First-principles data

With HSE06, we obtain for Li3CoF5 (P3, trigonal) a total magnetic moment of 1.00 μB/formula unit.

Calculations on CuMnO2 (R-3m, rhombohedral) with r²SCAN (remark: another spin order may be lower) yield a total magnetic moment of 4.0 μB/formula unit.

Calculations on Pb2Si2O7 (C2, monoclinic) with r²SCAN yield a total magnetic moment of 0.00 μB/formula unit.

With HSE06+D3, we obtain for CdZn3Te4 (I-42m, tetragonal) a total magnetic moment of 0.00 μB/formula unit.